Computed values

| Compound | Space group | Theory | Result |
|---|---|---|---|
| Ca2N | R-3m | r2SCAN+rVV10 | heat capacity at constant volume (50 K) 9.9 J/(mol K); heat capacity at constant volume (100 K) 31.5 J/(mol K); heat capacity at constant volume (200 K) 56.4 J/(mol K); heat capacity at constant volume (298 K) 65.1 J/(mol K); heat capacity at constant volume (600 K) 72.3 J/(mol K); heat capacity at constant volume (1000 K) 73.8 J/(mol K) |
| Sc7 Y1 | Fm-3m, No. 225 | DFT (r2SCAN) | hull distance 90 meV/atom; cohesive energy Ec 3.95 eV atom⁻¹; D(EF) 1.08 per eV per atom; band value of the electronic specific heat coefficient 20.32 mJ/(mol K²); D_calc 3.18 g cm⁻³ |
| Er2 Pd2 Te2 Y5 | Imm2, No. 44 | DFT (r2SCAN) | hull distance 0.0 meV/atom; D(EF) 0.71 per eV per atom; band value of the electronic specific heat coefficient 18.4 mJ/(mol K²); D_calc 6.92 g cm⁻³; M_tot (excl. 4f) 0.77 μB per formula unit |
| Ag1 Cu2 In1 S4 | I-42m, No. 121 | PBEsol+DMFT | Sommerfeld coefficient γ 17.824 mJ/(mol K²) |
| Ir5 Sn7 | I4mm, No. 107 | DFT (r2SCAN) | hull distance 3 meV/atom; cohesive energy Ec 5.14 eV atom⁻¹; D(EF) 0.35 per eV per atom; band value of the electronic specific heat coefficient 10.0 mJ/(mol K²); D_calc 12.44 g cm⁻³; formation energy with SOC -0.250 eV atom⁻¹ |
| Y3Ag2Zn9 | Immm | DFT (r2SCAN) | hull distance 6 meV/atom; cohesive energy Ec 2.60 eV atom⁻¹; D(EF) 0.43 per eV per atom; band value of the electronic specific heat coefficient 14.1 mJ/(mol K²); D_calc 7.09 g cm⁻³ |
| Cu1 Ga1 O3 S1 Sr2 | P4/nmm, No. 129 | DFT (r2SCAN) | vibrational entropy at 50 K 17.6 J/(mol K); vibrational entropy at 100 K 64.0 J/(mol K); vibrational entropy at 200 K 150.4 J/(mol K); vibrational entropy at 298 K 215.2 J/(mol K); vibrational entropy at 600 K 344.0 J/(mol K); vibrational entropy at 1000 K 443.2 J/(mol K) |
| KSmO2 | P63/mmc | PBEsol, harmonic | top-to-bottom frequency ratio of the lowest-lying gap in the PBEsol phonon spectrum (1 when there is no gap) 1.03; PBEsol zero-point energy 44.6 meV/atom; vibrational contribution to the entropy at T = 298 K from DFT-PBEsol 106.8 J/(mol K) |